Simulation summary

formula	space group	functional	result
tetragonal Pu₂N₂Te	I4/mmm	r2SCAN	D(E_F) with spin-orbit interaction 0.26 per eV per atom
monoclinic IrNiCo	C2/m	r2SCAN	η of the EFG at Co 0.98; absolute value of eQV_zz/h at the cobalt nucleus 19.4 MHz; Co NQR frequency ν_NQR (highest line) 3.73 MHz; V_zz(Ni) -1.66 ×10²¹ V/m²; η of the EFG at Ni 0.57
monoclinic Sc₃Te₄	C2/m	r²SCAN+rVV10	mean Bader charge on scandium atoms 1.62 e; mean Bader charge on tellurium atoms -1.21 e
monoclinic TeO₂	C2	r2SCAN	maximum Pockels coefficient r_max 16.1 pm/V; max. electro-optic FOM (n³r) 154 pm/V; highest n³r normalized by the relative permittivity in the field direction 10.0 pm/V